LiIrO2 [R-3m] by r2SCAN+D3(BJ) -> unit cell volume (hexagonal axes) 115.7 Å³, number of atoms in the cell 12
BaZrNb2O8 [P-3m1] by DFT (PBEsol) -> unit cell volume (Z = 1) 215.0 Å³
HfPdCuIn [F-43m] by HSE03 -> unit cell volume 272.4 Å³, number of formula units Z 4
Cd3HgSeS3 [Amm2] by Stillinger-Weber (force field) -> unit cell volume 409.9 Å³, number of formula units Z 2
CoFe6Mn [I4/mmm] by PET-OMat-S (machine-learned potential) -> unit cell volume 181.8 Å³, number of atoms in the cell 16, volume per atom 11.36 Å³
MgAgAs-type SnAuSc by r2SCAN+rVV10 -> unit cell volume (Z = 4) 267.0 Å³
FePdNi [P-6m2] by DFT (PBEsol) -> unit cell volume (3 atoms) 37.02 Å³
Li4Rb2O3 [I4/mmm] by optB86b-vdW -> unit cell volume (18 atoms) 233.8 Å³
L12 CdPt3 by DFT (r2SCAN) -> unit cell volume 64.16 Å³, number of formula units Z 1
LiI [Fm-3m] by PET-OMat-S (machine-learned potential) -> unit cell volume (8 atoms) 217.8 Å³
MgBF5 [Cmc2_1] by r2SCAN+U -> unit cell volume (Z = 4) 384.4 Å³, volume per atom 13.73 Å³
Au2Pt [C2/m] by HSEsol -> unit cell volume 194.1 Å³, number of formula units Z 4, volume per atom 16.18 Å³